Q: What does DFT (r2SCAN) give for Rb2CuAuC4 (Pmmm)?
A: The cell volume V (Z = 1) is 206.3 Å³.

Q: What does OFR2 give for Mg3Se2Te (P3m1)?
A: The unit cell volume is 167.7 Å³ and the number of atoms in the cell is 6.

Q: What does r2SCAN+rVV10 give for Na$_{7}$BiSn$_{2}$O$_{10}$ (C2, no. 5)?
A: The unit cell volume is 489.6 Å³, the number of formula units Z is 2 and the volume per atom is 12.24 Å³.

Q: What does DFT (r2SCAN) give for AgMoO3 (R-3c)?
A: The unit cell volume (hexagonal axes) is 349.2 Å³ and the number of atoms in the cell is 30.

Task: estimate the DFT (r2SCAN) result for Bi$_{5}$Rh$_{2}$O$_{12}$ (C2/m, no. 12).
Answer: volume of the conventional unit cell 536.6 Å³ and number of formula units Z 2

Task: estimate the DFT (LDA) result for chalcopyrite ZnGeAs$_{2}$.
Answer: cell volume V (Z = 4) 348.3 Å³

Q: What does r2SCAN+rVV10 give for Cs$_{2}$AgH (R$\bar{3}$m, no. 166)?
A: The volume of the unit cell (hexagonal axes, 12 atoms) is 477.6 Å³ and the volume per atom is 39.80 Å³.

Q: What does vdW-DF-C09 give for SrFI (P4/nmm)?
A: The unit cell volume (6 atoms) is 149.1 Å³.

Q: What does HISS give for Li$_{3}$VSe$_{2}$Te$_{2}$ (Cmm2, no. 35)?
A: The unit cell volume is 522.9 Å³ and the number of atoms in the cell is 16.

Q: What does DFT (r2SCAN) give for La2PdSi (P21/m)?
A: The unit cell volume (8 atoms) is 211.6 Å³.

Q: What does rev-vdW-DF2 give for Li$_{2}$BaZn (R3m, no. 160)?
A: The unit cell volume (hexagonal axes) is 338.9 Å³ and the number of formula units Z is 3.

Q: What does DFT-PBE give for LiBiI4 (Imma)?
A: The volume of the unit cell is 981.8 Å³, the number of atoms in the cell is 24 and the volume per atom is 40.91 Å³.

Task: estimate the DFT-PBEsol result for CsYGa4H4 (P2/m).
Answer: unit-cell volume 157.4 Å³ and number of atoms in the cell 10

Task: estimate the DFT-PBEsol result for Fe$_{4}$Sb$_{5}$O$_{13}$ (P$\bar{1}$, no. 2) (remark: not the ground state).
Answer: unit cell volume 627.7 Å³ and number of atoms in the cell 44

Task: estimate the r2SCAN+rVV10 result for RbBrO3 (R3m).
Answer: conventional cell volume (hexagonal axes, Z = 3) 258.2 Å³

Q: What does SevenNet-l3i5 (machine-learned potential) give for Fe$_{2}$Co$_{3}$Si (P$\bar{3}$m1, no. 164)?
A: The cell volume (6 atoms) is 66.29 Å³.

Q: What does r2SCAN+SOC give for Ta$_{2}$VPt (P4/mmm, no. 123)?
A: The unit cell volume is 64.23 Å³ and the number of atoms in the cell is 4.

Q: What does DFT (r2SCAN) give for ScZrSiP (Pmmn, no. 59)?
A: The volume of the unit cell (Z = 4) is 293.9 Å³ and the volume per atom is 18.37 Å³.

Task: estimate the r2SCAN+D4 result for BaCaBiBr (R$\bar{3}$m, no. 166).
Answer: cell volume V (hexagonal axes, Z = 6) 945.5 Å³

Task: estimate the DFT (LDA) result for SnMoS$_{4}$ (P$\bar{6}$m2, no. 187).
Answer: conventional cell volume (6 atoms) 112.4 Å³

Q: What does r2SCAN+rVV10 give for Ba$_{4}$PbTeBr$_{2}$ (P2/m, no. 10)?
A: The conventional cell volume (Z = 1) is 331.8 Å³ and the volume per atom is 41.47 Å³.

Task: estimate the DFT (r2SCAN) result for BaAu2GaSn (P4/nmm).
Answer: cell volume V (10 atoms) 245.1 Å³

Task: estimate the PET-OMAD-S (machine-learned potential) result for Y$_{2}$TaNbO$_{8}$ (C2, no. 5).
Answer: volume of the unit cell 289.8 Å³, number of formula units Z 2 and volume per atom 12.08 Å³

Task: estimate the DFT-PBE result for Ga2SeS (Pmn21) (remark: doubtful).
Answer: unit cell volume 206.7 Å³ and number of atoms in the cell 8

Task: estimate the PET-OMAD-S (machine-learned potential) result for InAs (P4$_{2}$/mnm, no. 136).
Answer: unit cell volume (Z = 4) 239.1 Å³

Q: What does DFT-PBEsol give for NaPSeTe (P3m1, no. 156)?
A: The cell volume V (4 atoms) is 123.8 Å³.

Task: estimate the MACE-MPA-0 (machine-learned potential) result for MgHgSn$_{2}$As$_{4}$ (I$\bar{4}$, no. 82).
Answer: unit cell volume 464.9 Å³, number of atoms in the cell 16 and volume per atom 29.06 Å³

Task: estimate the N12 result for AgGaTeSe (I2$_{1}$2$_{1}$2$_{1}$, no. 24).
Answer: unit cell volume 436.9 Å³, number of formula units Z 4 and volume per atom 27.31 Å³

Task: estimate the DFT (r2SCAN) result for RbBrCl$_{2}$ (P4/mmm, no. 123).
Answer: volume of the conventional unit cell (Z = 1) 147.1 Å³ and volume per atom 36.77 Å³

Task: estimate the DFT (LDA) result for In3Te4 (R-3m).
Answer: volume of the unit cell (hexagonal axes) 619.9 Å³, number of atoms in the cell 21 and volume per atom 29.52 Å³

Task: estimate the r2SCAN+D3(BJ) result for HfPtSSe3 (Pm).
Answer: volume of the conventional unit cell (Z = 1) 134.4 Å³

Task: estimate the BEEF-vdW result for NbRuCoPt (Pmmm, no. 47).
Answer: cell volume (Z = 1) 57.33 Å³